{"compound": "Hf2MoCu", "space_group": "P4/mmm", "method": "PET-MAD-S 1.6 (machine-learned potential)", "unit cell volume [Å³]": 70.31, "number of formula units Z": 1}
{"compound": "AgSn2", "space_group": "Fm-3m", "method": "DFT-LDA", "unit cell volume [Å³]": 290.6, "number of atoms in the cell": 12}